Q: What does PET-OMat-S (machine-learned potential) give for cubic ZnPb₃ (Fm3̄m)?
A: The formation energy is 0.13 eV per atom.

Task: estimate the r2SCAN result for orthorhombic Y₃O₄Br (Cmcm).
Answer: formation energy -3.63 eV per atom

Task: estimate the r2SCAN result for orthorhombic CoTe₂.
Answer: formation energy -0.17 eV per atom
When it is measured, the formation enthalpy is -0.282 eV/atom (measured at 603-723 K, corrected to 298 K with estimated heat capacity change, emf cell).

Q: What does HSE06 give for RbCu2TaTe4 (P2)?
A: The formation energy is -0.58 eV per atom.

Q: What does r2SCAN give for orthorhombic CsHgGaSn (Pnma)?
A: The formation energy is -0.18 eV per atom.

Task: estimate the PBE result for MoP6 (P2/m).
Answer: formation energy -0.05 eV per atom

Q: What does r2SCAN give for cubic BaInO₃ (Pm3̄m)?
A: The formation energy is -2.01 eV per atom.

Q: What does r2SCAN+U give for Rb2FeI2Br2 (P21212)?
A: The formation energy is -1.33 eV per atom.